Calculated properties

formula; method; remark; result
P63/mmc Os(0001) on Fd-3m MgAl2O4(111), fit 2; r²SCAN+rVV10; this method failed a lab check: work of separation; work of interfacial separation 2.78 J m-2
AlF3(0001)/ZnPdF6(0001) stack; r²SCAN+rVV10; -; "work of interfacial separation 1.85 J m-2; shortest nearest-neighbour distance across the interface 1.85 Å; dipole potential step across the interface 1.45 eV"
CuPd(110)–zircon-structured HfSiO4(100) interface; r²SCAN+rVV10; this method failed a lab check: a work of adhesion's change between two substrates; "work of separation (WoS) 1.00 J m-2; work of adhesion (capped at twice the metal surface energy) 1.00 J m-2; angle of contact 119 °"
PbTe(100)/AlP(110) stack; r²SCAN+rVV10; -; "work of interfacial separation 0.643 J m-2; shortest nearest-neighbour distance across the interface 2.50 Å; dipole potential step across the interface -0.845 eV"
TiN(001) on Pb-ended PbTiO3(100) (tetragonal perovskite structure); r²SCAN+rVV10; this method failed its lab check; "work of separation (WoS) 0.60 J m-2; work of adhesion (capped at twice the metal surface energy) 0.60 J m-2; angle of contact 131 °"
Ir2P(110)/Ti2O3(01-12) stack; r²SCAN+rVV10; -; "work of interfacial separation 2.13 J m-2; shortest nearest-neighbour distance across the interface 2.15 Å; interfacial contact potential 2.23 eV"
Ni3Ge(100)/SrTiO3(100) stack; r²SCAN+rVV10; this method failed a lab check: work of separation; work of interfacial separation 2.36 J m-2
CoAl(110)/TiC(100) stack; r²SCAN+rVV10; -; "work of interfacial separation 2.81 J m-2; shortest nearest-neighbour distance across the interface 2.03 Å; interfacial contact potential 0.365 eV"
Y5Ge3(0001)/TiGe2(001) stack; r²SCAN+rVV10; -; "work of interfacial separation 2.64 J m-2; shortest nearest-neighbour distance across the interface 2.45 Å; interfacial contact potential -1.68 eV"
SnS2(0001)/ScCl3(0001) stack; r²SCAN+rVV10; -; "work of interfacial separation 0.220 J m-2; shortest nearest-neighbour distance across the interface 3.69 Å; dipole potential step across the interface 0.0597 eV"
Mo2N(100)/Nb4AlC3(0001) stack; r²SCAN+rVV10; -; "work of interfacial separation 4.20 J m-2; shortest nearest-neighbour distance across the interface 2.20 Å; interfacial contact potential -0.58 eV"
Bi2Al4O9(100)/ZrOS(110) stack; r²SCAN+rVV10; -; "work of interfacial separation 0.771 J m-2; shortest nearest-neighbour distance across the interface 2.00 Å; dipole potential step across the interface -1.17 eV"
TaS2(0001)/β-W(110) stack, coincidence cell 2; r²SCAN+rVV10; -; "work of interfacial separation 2.48 J m-2; shortest nearest-neighbour distance across the interface 2.32 Å; interfacial contact potential 1.33 eV"
cubic TaN(100)/HfPdSn(100) stack; r²SCAN+rVV10; this method failed a lab check: work of separation; work of interfacial separation 2.03 J m-2
hexagonal GaN(10-10)/ZnGeN2(100) stack; r²SCAN+rVV10; -; "work of interfacial separation 3.93 J m-2; shortest nearest-neighbour distance across the interface 1.89 Å; dipole potential step across the interface -0.157 eV"
MgTiO3(0001)/MnO2(101) stack; r²SCAN+rVV10; -; "work of interfacial separation 0.91 J m-2; shortest nearest-neighbour distance across the interface 2.03 Å; dipole potential step across the interface 0.03 eV"
LiH(100)/InSb(100) stack; r²SCAN+rVV10; -; "work of interfacial separation 0.370 J m-2; shortest nearest-neighbour distance across the interface 2.05 Å; dipole potential step across the interface -1.02 eV"
TmOI(001)/SrTa2O6(100) stack, coincidence cell 2; r²SCAN+rVV10; -; "work of interfacial separation 0.270 J m-2; shortest nearest-neighbour distance across the interface 3.31 Å; dipole potential step across the interface -0.0343 eV"
Nb(110)–rock salt-structured MgO(110) interface; r²SCAN+rVV10; this method failed a lab check: a work of adhesion's change between two substrates; "work of separation (WoS) 2.17 J m-2; work of adhesion (capped at twice the metal surface energy) 2.17 J m-2; angle of contact 97 °"
ZnO(10-10)/RbNdO2(0001) stack; r²SCAN+rVV10; -; "work of interfacial separation 0.45 J m-2; shortest nearest-neighbour distance across the interface 2.83 Å; dipole potential step across the interface 2.99 eV"
c-BN(110)/Bi12GeO20(110) stack; r²SCAN+rVV10; -; "work of interfacial separation 1.05 J m-2; shortest nearest-neighbour distance across the interface 1.48 Å; dipole potential step across the interface 1.72 eV"
Na(110)–MnP-structured NiGe(011) interface; r²SCAN+rVV10; -; "work of separation (WoS) 1.50 J m-2; work of adhesion (capped at twice the metal surface energy) 0.53 J m-2; angle of contact 0 °; vertical distance across the interface 1.73 Å"
Sc2Te3(001)/CsS(011) stack; r²SCAN+rVV10; -; "work of interfacial separation 0.45 J m-2; shortest nearest-neighbour distance across the interface 2.63 Å; dipole potential step across the interface 2.55 eV"
F-43m BP(110) on R-3m KPrTe2(10-14); r²SCAN+rVV10; -; "work of interfacial separation 0.76 J m-2; shortest nearest-neighbour distance across the interface 2.40 Å; dipole potential step across the interface 1.19 eV"